Computed values

With r2SCAN with spin–orbit coupling, we obtain for p-type conduction in trigonal ZrSeS (space group P3m1) (remark: The undoped crystal's own electrons and holes change the coefficient by 10 μV/K or more up to 10¹⁹ per cm³ at 900 K, and the second set's often at heavier doping and lower temperature too. Those values hang on the gap, and on giving electrons and holes the same relaxation time. r2SCAN usually makes a gap too narrow. HSE06 gives these bands a gap of 1.19 eV) a highest power factor over relaxation time (300 K) of 9.8 ×10¹⁰ W/(m K² s), a highest power factor over relaxation time (600 K) of 27 ×10¹⁰ W/(m K² s) and a highest power factor over relaxation time (900 K) of 50 ×10¹⁰ W/(m K² s). With r2SCAN with spin–orbit coupling, we obtain for electrons in Ba2Ca2Sb2S (space group I4/mmm) (remark: The undoped crystal's own electrons and holes change the coefficient by 10 μV/K or more up to 10¹⁸ per cm³ at 900 K, and the second set's often at heavier doping and lower temperature too. Those values hang on the gap, and on giving electrons and holes the same relaxation time. r2SCAN usually makes a gap too narrow. HSE06 gives these bands a gap of 0.88 eV) a highest power factor over relaxation time (300 K) of 2.9 ×10¹⁰ W/(m K² s) and a highest power factor over relaxation time (600 K) of 7.6 ×10¹⁰ W/(m K² s). Calculations on electron transport in orthorhombic barium monogermanide (space group Cmcm) with HSE06 with spin–orbit coupling yield a highest power factor over relaxation time (300 K) of 2.3 ×10¹⁰ W/(m K² s), a highest power factor over relaxation time (600 K) of 10 ×10¹⁰ W/(m K² s) and a highest power factor over relaxation time (900 K) of 20 ×10¹⁰ W/(m K² s). With HSE06 with spin–orbit coupling, we obtain for electron transport in trigonal Ca<sub>3</sub>P<sub>6</sub>O<sub>6</sub>N<sub>8</sub> (space group P-3) a highest power factor over relaxation time (300 K) of 4.5 ×10¹⁰ W/(m K² s), a highest power factor over relaxation time (600 K) of 11 ×10¹⁰ W/(m K² s) and a highest power factor over relaxation time (900 K) of 16 ×10¹⁰ W/(m K² s). Calculations on electron transport in pyrochlore lanthanum stannate with r2SCAN with spin–orbit coupling yield a highest power factor over relaxation time (300 K) of 2.5 ×10¹⁰ W/(m K² s), a highest power factor over relaxation time (600 K) of 6.8 ×10¹⁰ W/(m K² s) and a highest power factor over relaxation time (900 K) of 12 ×10¹⁰ W/(m K² s). With HSE06 with spin–orbit coupling, we obtain for electron transport in trigonal Sr<sub>3</sub>TeS<sub>2</sub> (space group P-3m1) a highest power factor over relaxation time (300 K) of 10 ×10¹⁰ W/(m K² s), a highest power factor over relaxation time (600 K) of 28 ×10¹⁰ W/(m K² s) and a highest power factor over relaxation time (900 K) of 50 ×10¹⁰ W/(m K² s). Calculations on electron transport in monoclinic CaLa<sub>2</sub>PtO<sub>6</sub> (space group P2<sub>1</sub>/c) with r2SCAN with spin–orbit coupling yield a highest power factor over relaxation time (300 K) of 20 ×10¹⁰ W/(m K² s), a highest power factor over relaxation time (600 K) of 32 ×10¹⁰ W/(m K² s) and a highest power factor over relaxation time (900 K) of 33 ×10¹⁰ W/(m K² s). With HSE06 with spin–orbit coupling, we obtain for electron transport in orthorhombic strontium orthosilicate a highest power factor over relaxation time (600 K) of 7.5 ×10¹⁰ W/(m K² s) and a highest power factor over relaxation time (900 K) of 14 ×10¹⁰ W/(m K² s). With r2SCAN with spin–orbit coupling, we obtain for p-type conduction in tetragonal Cu<sub>2</sub>BeSiS<sub>4</sub> (space group I-42m) a highest power factor over relaxation time (with a coefficient of at least 100 microvolt per K, 300 K) of 9.7 ×10¹⁰ W/(m K² s). With r2SCAN with spin–orbit coupling, we obtain for p-type conduction in orthorhombic Ba<sub>2</sub>SrCaSb<sub>2</sub>O (space group Immm) (remark: The undoped crystal's own electrons and holes change the coefficient by 10 μV/K or more up to 10¹⁹ per cm³ at 900 K, and the second set's often at heavier doping and lower temperature too. Those values hang on the gap, and on giving electrons and holes the same relaxation time. r2SCAN usually makes a gap too narrow. HSE06 gives these bands a gap of 0.76 eV) a highest power factor over relaxation time (300 K) of 4.5 ×10¹⁰ W/(m K² s), a highest power factor over relaxation time (600 K) of 9.8 ×10¹⁰ W/(m K² s) and a highest power factor over relaxation time (900 K) of 14 ×10¹⁰ W/(m K² s). Calculations on electron transport in monoclinic Cu<sub>2</sub>HgGeTeSe<sub>3</sub> (space group Cm) with r2SCAN with spin–orbit coupling (remark: The undoped crystal's own electrons and holes change the coefficient by 10 μV/K or more up to 10¹⁹ per cm³ at 300 K, up to 10¹⁹ at 600 K and up to 10²⁰ at 900 K, and the second set's often at heavier doping and lower temperature too. Those values hang on the overlap, and on giving electrons and holes the same relaxation time. r2SCAN can close a real gap. HSE06 gives these bands a gap of 0.38 eV) yield a highest power factor over relaxation time (with a coefficient of at least 100 microvolt per K, 900 K) of 18 ×10¹⁰ W/(m K² s). With HSE06 with spin–orbit coupling, we obtain for holes in MgBeTe2 (space group P-4m2) a highest power factor over relaxation time (with a coefficient of at least 100 microvolt per K, 300 K) of 4.5 ×10¹⁰ W/(m K² s) and a highest power factor over relaxation time (with a coefficient of at least 100 microvolt per K, 600 K) of 20 ×10¹⁰ W/(m K² s). Calculations on holes in Cu2InGaTe2Se2 (space group C2) with HSE06 with spin–orbit coupling yield a highest power factor over relaxation time (300 K) of 6.1 ×10¹⁰ W/(m K² s), a highest power factor over relaxation time (600 K) of 23 ×10¹⁰ W/(m K² s) and a highest power factor over relaxation time (900 K) of 45 ×10¹⁰ W/(m K² s). Calculations on p-type conduction in LiInSi<sub>2</sub>O<sub>6</sub> pyroxene with HSE06 with spin–orbit coupling yield a highest power factor over relaxation time (300 K) of 11 ×10¹⁰ W/(m K² s), a highest power factor over relaxation time (600 K) of 17 ×10¹⁰ W/(m K² s) and a highest power factor over relaxation time (900 K) of 19 ×10¹⁰ W/(m K² s). Calculations on p-type conduction in rhombohedral CsNdTe<sub>2</sub> (space group R-3m) with r2SCAN with spin–orbit coupling yield a highest power factor over relaxation time (300 K) of 3.6 ×10¹⁰ W/(m K² s), a highest power factor over relaxation time (600 K) of 9.6 ×10¹⁰ W/(m K² s) and a highest power factor over relaxation time (900 K) of 17 ×10¹⁰ W/(m K² s). With HSE06 with spin–orbit coupling, we obtain for p-type conduction in orthorhombic YMgInS<sub>4</sub> (space group Imma) a highest power factor over relaxation time (300 K) of 13 ×10¹⁰ W/(m K² s), a highest power factor over relaxation time (600 K) of 35 ×10¹⁰ W/(m K² s) and a highest power factor over relaxation time (900 K) of 51 ×10¹⁰ W/(m K² s).